First-principles data

tetragonal RuRh2In3 in I4/mmm, #139
functional: r2SCAN
unit cell volume: 395.3 Å³
number of atoms in the cell: 24

cubic perovskite calcium stannate
functional: PBE
unit cell volume (Z = 1): 66.74 Å³

rock-salt cesium bromide in Fm-3m, #225
functional: PBEsol
unit cell volume: 373.0 Å³
number of formula units Z: 4

trigonal AuCu2In in P-3m1, #164
functional: PBEsol
unit cell volume (Z = 1): 63.04 Å³

monoclinic ordered Y3Sc0.5In0.5N4 in P2/m, #10
functional: MACE-MPA-0 (machine-learned potential)
unit cell volume: 226.6 Å³
number of atoms in the cell: 16
volume per atom: 14.16 Å³

AlGaB2P4 in P-42m
functional: WC
unit cell volume: 125.7 Å³
number of formula units Z: 1
volume per atom: 15.72 Å³

rhombohedral KYS2 in R-3m, #166
functional: PBEsol
unit cell volume (hexagonal axes): 300.3 Å³
number of atoms in the cell: 12

γ′-tetranickel nitride
functional: SevenNet-l3i5 (machine-learned potential)
unit cell volume: 51.20 Å³
number of formula units Z: 1

HfGe5N8 in I-4
functional: PBEsol
unit cell volume (28 atoms): 334.3 Å³
volume per atom: 11.94 Å³

trigonal Li2SrCaSb2 in P-3m1, #164
functional: PET-MAD-S 1.6 (machine-learned potential)
unit cell volume: 157.7 Å³
number of formula units Z: 1

tetragonal lithium aluminum selenide (LiAlSe2) in I-42d, #122
functional: r2SCAN
unit cell volume (Z = 4): 371.0 Å³

monoclinic Cu2ZnSnTe2Se2 in C2, #5
functional: r2SCAN+rVV10
unit cell volume: 406.7 Å³
number of atoms in the cell: 16

monoclinic ordered In0.625Ga0.125Al0.25N in Pm, #6
functional: GFN1-xTB (tight binding)
unit cell volume: 245.8 Å³
number of atoms in the cell: 16
volume per atom: 15.37 Å³

monoclinic Y2NiRuO6 in P2_1/c, #14
functional: r2SCAN+U
unit cell volume (Z = 2): 225.8 Å³

monoclinic Cd3STeSe in Cm, #8
functional: r2SCAN
unit cell volume (Z = 4): 711.4 Å³

monoclinic CsMo30Sb12P24 in Pm, #6
functional: r2SCAN+rVV10
unit cell volume: 1282 Å³
number of atoms in the cell: 67